DFT results

## Ca5Pd4Zn in P4/mmm
r²SCAN results
R at λ = 450 nm: 53 %
R at λ = 550 nm: 65 %
R at λ = 633 nm: 75 %
R at λ = 650 nm: 76 %

## LaRh6Sn3Si in P-6m2, no. 187
r²SCAN results
R at λ = 450 nm: 51 %
R at λ = 550 nm: 52 %
R at λ = 633 nm: 53 %
R at λ = 650 nm: 54 %

## ZrBr in R-3m
r²SCAN+rVV10 results
R at λ = 450 nm: 40 %
R at λ = 550 nm: 35 %
R at λ = 633 nm: 32 %
R at λ = 650 nm: 32 %

## TiFePtAl in F-43m, no. 216
r²SCAN results
R at λ = 450 nm: 54 %
R at λ = 550 nm: 47 %
R at λ = 633 nm: 49 %
R at λ = 650 nm: 49 %

## SrAg5Zn2 in Immm
r²SCAN results
R at λ = 450 nm: 78 %
R at λ = 550 nm: 84 %
R at λ = 633 nm: 85 %
R at λ = 650 nm: 85 %

## YCo2GeSi in I4mm, no. 107
r²SCAN results
R at λ = 450 nm: 45 %
R at λ = 550 nm: 38 %
R at λ = 633 nm: 47 %
R at λ = 650 nm: 49 %

## BaCa2Au3 in Cmmm
r²SCAN results
R at λ = 450 nm: 28 %
R at λ = 550 nm: 36 %
R at λ = 633 nm: 56 %
R at λ = 650 nm: 59 %

## Ca3Zn2Al4 in C2/m, no. 12
r²SCAN results
R at λ = 450 nm: 53 %
R at λ = 550 nm: 61 %
R at λ = 633 nm: 65 %
R at λ = 650 nm: 65 %

## Nb4Ge2CN in P-3m1
r²SCAN results
R at λ = 450 nm: 53 %
R at λ = 550 nm: 53 %
R at λ = 633 nm: 60 %
R at λ = 650 nm: 62 %

## ScMg14Zr in P4/mmm
r²SCAN results
R at λ = 450 nm: 69 %
R at λ = 550 nm: 71 %
R at λ = 633 nm: 75 %
R at λ = 650 nm: 74 %

## Ca4LaSe5 in I4/mmm, no. 139
r²SCAN+rVV10 results
R at λ = 450 nm: 16 %
R at λ = 550 nm: 13 %
R at λ = 633 nm: 11 %
R at λ = 650 nm: 11 %

## Ti2P in P-62m, no. 189
r²SCAN results
R at λ = 450 nm: 43 %
R at λ = 550 nm: 59 %
R at λ = 633 nm: 63 %
R at λ = 650 nm: 64 %

## Y2NiGaGe5 in Amm2
r²SCAN results
R at λ = 450 nm: 52 %
R at λ = 550 nm: 52 %
R at λ = 633 nm: 54 %
R at λ = 650 nm: 55 %

## Hf3TiC2Sb2 in P3m1, no. 156
r²SCAN results
R at λ = 450 nm: 43 %
R at λ = 550 nm: 53 %
R at λ = 633 nm: 56 %
R at λ = 650 nm: 58 %

## Ba2GeBiAs in P21/m
r²SCAN+rVV10 results
R at λ = 450 nm: 35 %
R at λ = 550 nm: 33 %
R at λ = 633 nm: 34 %
R at λ = 650 nm: 34 %

## Pt3Bi4Te2 in P31m, no. 157
r²SCAN+rVV10 results
R at λ = 450 nm: 62 %
R at λ = 550 nm: 57 %
R at λ = 633 nm: 56 %
R at λ = 650 nm: 58 %